According to r²SCAN, V3GaC2 (P63/mmc) has a cell volume V of 129.8 Å³ and a number of formula units Z of 2.